crystal; space group; method; magnetic moment per formula unit [μB]
cesium potassium yttrium hydride Cs2KYH6; R-3m; DFT-r2SCAN; 0.00